Formula & Space group & Case & Functional & Remark & ΔE$_{sub}$ [eV] \\
\hline
CaAu$_5$ & #191 & Pd$_\text{Au}$ (8-fold site), sublattice concentration 1/30 & SevenNet-0 (machine-learned potential) & - & -0.25 \\
In4BSb5 & Cm & Ga substituting for In (site 1 of 2), 1 in 12 & PET-MAD-S 1.6 (machine-learned potential) & - & -0.02 \\
La$_3$CrAlS$_7$ & #173 & Se$_\text{S}$ (site 1 of 3), sublattice concentration 1/14 & HSE06 & doubtful: it includes the strain energy of another functional's geometry & 0.41 \\
Ti2MoPd & P4/mmm & Mn substituting for Mo, 1 in 8 & SevenNet-l3i5 (machine-learned potential) & - & 0.21 \\